DFT results

According to PET-OMAD-S+D3(BJ) (machine-learned potential), VTa3O10 [Pm] has a unit-cell volume of 182.2 Å³ and a number of formula units Z of 1.
According to LDA, In3PSb2 [P3m1] has a cell volume (Z = 1) of 184.1 Å³.